First-principles data

AM05 run on Ga3 V2 in P-1 (remark: doubtful: it includes the strain energy of another functional's geometry) finished: ΔHf = -0.21 eV per atom
r2SCAN meta-GGA run on C1 Co2 Si1 Zr1 in Cmcm finished: net magnetization = 0.00 μB/atom
OFR2 run on Ga1 Mn1 Nb1 Ru1 in F-43m finished: electronic density of states near the Fermi level (within about 0.4 eV) = 0.766 states/eV per atom, spin polarisation near the Fermi level = -76.93 %, largest local spin magnetic moment μ_spin = 1.059 μ_B
r2SCAN meta-GGA run on Bi2 O5 S1 in P1, (101)-oriented surface (remark: may be polar) finished: E_surf = 0.57 J/m^2
PBEsol+SOC run on Os2 Y1 in Fd-3m finished: electronic density of states near the Fermi level (within about 0.2 eV) = 0.944 states/eV per atom
r2SCAN meta-GGA run on Ge2 Lu2 O7 in C2/m finished: number of electrons in occupied 4p states per Ge atom = 1.0, VBM-referenced center of mass of the occupied Ge 4p partial DOS = -3.83 eV, number of electrons in occupied 2p states per O atom = 5.0, VBM-referenced center of mass of the occupied O 2p partial DOS = -2.02 eV
r2SCAN+U run on Ba2 Cu1 Ir1 O6 in I4/mmm finished: ⟨q_Bader⟩(Ba) = 1.61 e, ⟨q_Bader⟩(Cu) = 1.31 e, ⟨q_Bader⟩(Ir) = 2.21 e, ⟨q_Bader⟩(O) = -1.12 e
r2SCAN with HSE06 band edges run on Ag2Ta4O11 in R-3c, Ta on Ag's site, in equilibrium with the phases into which the crystal would decompose (remark: further charges may be stable) finished: midgap formation energy = 3.64 eV
r2SCAN+U run on double perovskite Ca2CoReO6 finished: calculated energy band gap = 0.07 eV
WC run on N6 Nb1 Zr5 in P-6m2 (remark: doubtful: it includes the strain energy of another functional's geometry) finished: ΔHf = -2.00 eV per atom
r2SCAN+rVV10 run on C3H10N10O in P-1 finished: hole eff. mass (21° from [110]) = 7.8 m_0, hole eff. mass (20° from [1−10]) = 13 m_0
r2SCAN meta-GGA run on As2 Sb1 Sc4 Se1 in P2/m finished: Drude plasma frequency = 3.58 eV, root-mean-square Fermi velocity = 6.26 ×10⁵ m/s, λ × ρ0 = 24.1 ×10⁻¹⁶ Ω m², smallest principal plasma frequency = 3.46 eV, ħω_p (max) = 3.65 eV, resistivity scaling figure of merit ρλ for the best axis = 23.6 ×10⁻¹⁶ Ω m²
r2SCAN meta-GGA run on Bi1 O3 Pt1 in P21/m finished: ΔHf = -0.93 eV per atom
HSE06 hybrid DFT run on C24H10Br2F8N4 in P-1 finished: calculated energy band gap = 2.81 eV
PET-MAD-S 1.6 (machine-learned potential) run on TiV3 in P4/nmm finished: lowest optical phonon frequency at Γ (imaginary shown as negative) = 51.91 cm⁻¹
r2SCAN+rVV10 run on K2NaTlCl6 in P21/c finished: energy offset between the first and second valence bands = 0.00 eV
r2SCAN meta-GGA run on Cu2 P2 Sr1 in P4/nmm finished: Sr-4d N(EF) per eV per Sr atom = 0.14, Cu-3d N(EF) per eV per Cu atom = 0.22, P-3p N(EF) per eV per P atom = 0.49
DD-RSH-CAM run on HfSnS3 in Pnma, In on Sn's site finished: (+1/0) thermodynamic transition level above the valence band edge = 0.70 eV, (+1/0) thermodynamic transition level below the conduction band edge = 1.12 eV, (0/-1) thermodynamic transition level above the valence band edge = 0.86 eV, (0/-1) thermodynamic transition level below the conduction band edge = 0.96 eV
r2SCAN meta-GGA run on La2 O2 Te1 in I4/mmm, at 600 K finished: median velocity of phonons carrying heat along the best-conducting direction = 1.8 km/s, median lifetime of the phonons responsible for heat conduction along the easiest heat-flow direction = 4.4 ps
WC run on Au1 La2 Si1 in Pmmm finished: calculated energy band gap = 0.00 eV
r2SCAN meta-GGA run on C2 O1 Ti6 in P42/mnm finished: density = 4.73 g/cc, ΔE vs. competing phases = 4 meV atom⁻¹, cohesive energy (E_coh) = 6.31 eV per atom, total DOS at the Fermi energy = 0.50 per eV per atom
r2SCAN meta-GGA run on Ta2V2Cr7FeMo4 in I-42m (remark: doubtful) finished: net magnetization = 0.17 μB/atom
GGA-PBEsol run on Al6 C3 S2 Te1 in C2 finished: maximum zone-centre vibrational frequency of the computational cell = 691.1 cm⁻¹, ΔH_mix relative to Al2CS (P-4m2) and Al2CTe (P-4m2) = 29.35 meV atom⁻¹
r2SCAN+rVV10 run on C14H14Cl2Sn in C2/c finished: distance to the convex hull = 138 meV atom⁻¹, cohesive energy (E_coh) = 4.86 eV per atom, density = 1.86 g/cc, heat of formation with spin-orbit effects included = -0.125 eV per atom